DFT results

antimony sulfobromide (Pnma, #62); r2SCAN and r2SCAN+rVV10; ε<sub>inf</sub>: 7.51; ε<sub>ion</sub>: 91.6; optical index n: 2.74; optical birefringence: 0.707; reflectance R (hν < E<sub>g</sub>): 0.217; α<sub>el</sub>: 13.1 Å³ per formula unit
crystalline Ti3ScN4 on amorphous Al2O3 with 4.5 O/nm² between them; DFT-r2SCAN (remark: a learned potential made the glass; this method failed its lab check); effective work function of the metal on the dielectric: 5.364 eV
Na<sub>3</sub>Ca<sub>2</sub>BiO<sub>6</sub> (Fddd, #70), at 300 K; DFT-r2SCAN; lattice thermal conductivity along the a axis within a single 100 nm grain: 2.7 W/(m·K); intragrain lattice thermal conductivity along b for a grain size of 100 nm: 2.5 W/(m·K); c-axis κ<sub>ph</sub> within one 100 nm crystallite: 2.3 W/(m·K)
(133)-oriented selenium monosulfide surface (Fddd, #70), outermost layer SeS, subsurface SeS and SeS, from the bulk band edges; r2SCAN+rVV10; surface electron affinity χ: 3.87 eV